Calculated properties

| Compound | Symmetry | System | Method | Strain normal to the (001) plane [%] |
|---|---|---|---|---|
| Sr$_{2}$CuPd$_{3}$P$_{4}$ | P-4m2 | (001) biaxial strain, ε = -1.5% | DFT (r2SCAN) | 1.504 |